ZnAgSr2 (Amm2, #38); DFT-HSE06; unit cell volume (8 atoms) 262.4 Å³
GaBa2O3 (P-1, #2); DFT-r2SCAN; cell volume (Z = 8) 969.6 Å³